Calculated properties

According to SevenNet-0 (machine-learned potential), Co₃Pt₂PdNi₂ (Pmmm) has an atomic volume of 12.8 Å³ per atom.
At the r2SCAN level, Hf₂Ge₃Si (Pmma) shows a calculated band gap Eg of 0.00 eV.
At the r2SCAN level, Ba₂AuIn₃Ga₄ (P4̄m2) shows a minimum gold–gallium bond distance d_min of 2.75 Å, a minimum indium–gallium bond distance d_min of 2.75 Å and a minimum barium–indium bond distance d_min of 3.61 Å.
According to r2SCAN, tin-119 Mössbauer spectra of BaPdCuSn₂ (I4̄m2) has a Sn IS vs. CaSnO₃ or SnO₂ of 1.96 mm/s, a quadrupole splitting ΔEQ of Sn of -1.04 mm/s, a zz component of the Sn electric-field-gradient tensor in its principal axis system of 12.5 ×10²¹ V/m² and an EFG asymmetry parameter η at the Sn site of 0.03.
At the r2SCAN level, barium orthotellurate (R3̄) (at 600 K) shows a cutoff frequency for 50% of the phonon heat transport in 100 nm grains of 40 1/cm and a cutoff frequency for 90% of the phonon heat transport in 100 nm grains of 124 1/cm.
According to HSE06 with spin–orbit coupling, n-type carriers in BeCdSi₂P₄ (I4̄) has a Seebeck coefficient S at T = 300 K and doping concentration 1e+18 cm⁻³ of -518 μV/K, a Seebeck coefficient S at T = 300 K and doping concentration 1e+19 cm⁻³ of -322 μV/K, a Seebeck coefficient S at T = 300 K and doping concentration 1e+20 cm⁻³ of -142 μV/K and a Seebeck coefficient S at T = 300 K and doping concentration 1e+21 cm⁻³ of -43 μV/K.
According to DD-RSH-CAM, the H interstitial (Hᵢ) in Ba₄SeS₃ (Cmmm) has an ε(+1/-1) − Ev of 2.57 eV and an Ec − ε(+1/-1) of 1.14 eV.
At the r²SCAN+rVV10 level, SrCu2Sb2O4Se2 (I4/mmm) shows an ωp of 2.69 eV, a √⟨v_F²⟩ of 4.07 ×10⁵ m/s, a ρ0 × λ of 29.2 ×10⁻¹⁶ Ω m², a smallest intraband plasma frequency of 0.43 eV, a largest intraband plasma frequency of 3.28 eV and a best-axis ρλ of 19.8 ×10⁻¹⁶ Ω m².
At the HSE06 with spin–orbit coupling level, scandium(III) selenide (C2/m) shows an intrinsic Seebeck coefficient at 900 K of -83 μV/K.
According to r2SCAN, the (0 0 1) surface plane of Sr₂IrN₂ (I4/mmm) (top layer SrN, then Ir) has a workfunction of 1.57 eV.
At the r²SCAN+rVV10 shifted to the HSE06 gap level, RbAuPuSe3 (Cmcm) shows a refractive index na at 589 nm of 2.34, a refractive index at 589 nm for light polarized along b of 2.66 and a nc(589 nm) of 1.36.
According to r2SCAN, a self-trapped hole polaron in CaCuAs (P6₃/mmc) (remark: no self-trapped carrier was found) has an E_trap of 0.00 eV.
According to r2SCAN, the (1 0 0) surface plane of keatite (silicon dioxide) (P4₃2₁2) (top layer O, then Si and O, from the bulk band edges) has an E_vac − E_CBM of 2.38 eV. Experiment gives SiO2 (amorphous) a surface electron affinity of 0.9 eV (300 K, approximate).
According to r2SCAN, PdAu₆Zn₅ (Cmmm) has a ρλ product along the least favorable axis of 10.9 ×10⁻¹⁶ Ω m².
At the HSE06 level, Mg on Ti's site next to Nb on Ti's site in anatase TiO2 (I41/amd) shows a binding energy Eb for EF at midgap (positive means attraction) of 0.22 eV, a binding energy Eb for EF at the CBM (positive means attraction) of 0.22 eV and a binding energy Eb for neutral pair from neutral constituents (positive means attraction) of 2.53 eV.
According to r2SCAN, a statistically disordered mixed crystal of Sc₀.₅Mn₀.₅Se (Fm3̄m) has a mean absolute spin magnetic moment within Mn atomic spheres of 4.29 μ_B and a mean absolute spin magnetic moment within Sc atomic spheres of 0.10 μ_B.
At the r²SCAN+rVV10 with HSE06 band edges level, RuSi(100) (P2₁3) deposited on Si₂CN₄(100) (Aea2) shows a valence band offset of RuSi with respect to Si₂CN₄ of 2.28 eV and a conduction band offset of RuSi with respect to Si₂CN₄ of -2.79 eV.
At the r²SCAN+D3(BJ)-ATM level, Y₈Si₃Te₃Se (R3̄m) shows an average DOS within approximately ±0.4 eV of the Fermi level of 0.355 states/eV per atom.
According to r2SCAN, Li₂AgSbS₄ (I4̄) (at 300 K) has a lattice thermal conductivity along the a axis within a single 100 nm grain of 0.93 W m⁻¹ K⁻¹, an intragrain lattice thermal conductivity along b for a grain size of 100 nm of 0.93 W m⁻¹ K⁻¹ and a c-axis lattice thermal conductivity of a single 100 nm grain of 0.86 W m⁻¹ K⁻¹.
According to r²SCAN+rVV10, P₄O₆Se (P2₁/c) has a zz component of the Se electric-field-gradient tensor in its principal axis system of 47.1 ×10²¹ V/m² and an EFG asymmetry parameter η at the Se site of 0.05.
At the r²SCAN+rVV10 level, C₈H₁₀BrNO (P1̄) (remark: without LO-TO splitting) shows a top zone-centre optical mode of 3242 1/cm.
At the r2SCAN level, Mg₇Tl₅ (Cmmm) shows a net magnetization of 0.00 μ_B/atom.
According to optB86b-vdW, 10H-silicon carbide (P3m1) (at 16 GPa) has a calculated minimum vertical band gap of 3.152 eV. In experiments on SiC (3C, F-43m) at ambient pressure, the smallest direct gap is 6.0 eV (298 K).
According to r2SCAN, TiW₃ (Fm3̄m) has a vibrational free energy at 50 K of 33 meV per atom, a vibrational free energy at 100 K of 30 meV per atom, a vibrational free energy at 200 K of 13 meV per atom, a vibrational free energy at 298 K of -14 meV per atom, a vibrational free energy at 600 K of -141 meV per atom and a vibrational free energy at 1000 K of -368 meV per atom.
At the r²SCAN+rVV10 level, Tl₂PtCl₆(111) (Fm3̄m) with a Ru(0001) (P6₃/mmc) overlayer shows a shortest film–substrate distance of 2.45 Å and an interface dipole barrier of 0.11 eV.
According to r2SCAN, YMgCu₄ (F4̄3m) has an average frequency weighted by the Y partial VDOS of 138 1/cm, an average frequency weighted by the Mg partial VDOS of 223 1/cm and an average frequency weighted by the Cu partial VDOS of 149 1/cm.
According to r2SCAN, VCu (P4/mmm) has a mass density of 7.762 g cm⁻³ and a mean distance d_avg of the 12 nearest atoms from the Cu site of 2.600 Å.
At the HSE06 level, Na₃CrRh₂Se₆ (C2/m) shows a calculated band gap Eg of 1.71 eV.
According to PBEsol+DMFT, MnPt₂Zn₈ (Immm) (remark: not the ground state) has a calculated band gap Eg of 0.00 eV.
At the r2SCAN level, dicobalt germanide (Pnma) shows a volume dependence of the magnetic moment, ∂ln m/∂ln V of 1.66 and a B of 197 GPa.
According to r2SCAN, RbIrSe₂ (R3̄m) (on the lattice of KIrSe2) has a frequency of the lowest Γ-point optical mode (negative values denote imaginary frequencies) of 85.55 1/cm.
At the r²SCAN+rVV10 with HSE06 band edges level, BiO₂(100) (C2/c) deposited on BaO₂(001) (I4/mmm) shows a valence band offset of BiO₂ with respect to BaO₂ of -1.31 eV and a conduction band offset of BiO₂ with respect to BaO₂ of -2.86 eV.